{"compound": "chalcopyrite MgSiP₂", "system": "point defect Hᵢ, Δμ at the growth limit of lowest defect ΔH_f", "method": "r2SCAN with HSE06 band edges", "formation energy with Fermi level in mid gap [eV]": 1.33}
{"compound": "monoclinic Y₇LaO₁₂", "space_group": "C2/c", "system": "point defect Sm(La), Δμ at the growth limit of lowest defect ΔH_f", "method": "r2SCAN with HSE06 band edges", "formation energy with Fermi level in mid gap [eV]": -0.08}
{"compound": "tetragonal ordered Mg₀.₅Hg₀.₂₅Zn₀.₂₅Se", "space_group": "I-42m", "system": "point defect V(Se), Δμ at the growth limit of lowest defect ΔH_f", "method": "r2SCAN+rVV10 with HSE06 band edges", "remark": "further charges may be stable", "formation energy with Fermi level in mid gap [eV]": 2.06}
{"compound": "monoclinic Y₄GeTe₄", "space_group": "C2/m", "system": "point defect N(Te), Wyckoff 4i, x = 0.4, y = 0, z = 0.6, growth conditions giving the defect its lowest formation energy", "method": "r2SCAN+rVV10 with HSE06 band edges", "remark": "further charges may be stable", "formation energy with Fermi level in mid gap [eV]": 1.68}
{"compound": "coesite (SiO₂)", "system": "point defect Liᵢ, Δμ at the growth limit of lowest defect ΔH_f", "method": "r2SCAN with HSE06 band edges", "remark": "further charges may be stable", "formation energy with Fermi level in mid gap [eV]": 0.32}
{"compound": "K2NiF4-type Ca2GeO4", "space_group": "I4/mmm", "system": "interstitial Ge, in the growth that favours it most", "method": "r2SCAN with HSE06 band edges", "formation energy with Fermi level in mid gap [eV]": 5.04}
{"compound": "monoclinic PdP₂", "space_group": "C2/c", "system": "point defect Se(P), Δμ at the growth limit of lowest defect ΔH_f", "method": "r2SCAN with HSE06 band edges", "remark": "further charges may be stable", "formation energy with Fermi level in mid gap [eV]": 0.54}
{"compound": "hexagonal WS₂", "space_group": "P-6m2", "system": "point defect W(S), Wyck. 2h, x/a = 1/3, y/b = 2/3, z/c = 0.08, growth limit with the lowest defect E_f", "method": "r2SCAN+rVV10 with HSE06 band edges", "formation energy with Fermi level in mid gap [eV]": 5.03}